Computed values

Within r2SCAN+rVV10, Rb2MgO2 in Ibam is found to have a unit cell volume (Z = 4) of 371.2 Å³ and a volume per atom of 18.56 Å³.